Calculated properties

Formula  Space group  Method  Result
Tm2InTe  R-3m  DFT-r2SCAN  conventional cell volume (hexagonal axes, Z = 3) 338.4 Å³
La2Hf  Immm  MS0  unit cell volume 175.8 Å³; number of formula units Z 2
Sb2AlNAs2  P-3m1  DFT-r2SCAN  unit cell volume 113.9 Å³; number of atoms in the cell 6; volume per atom 18.99 Å³
CsSmGeSe4  P212121  r²SCAN-L  volume of the conventional unit cell 896.3 Å³; number of formula units Z 4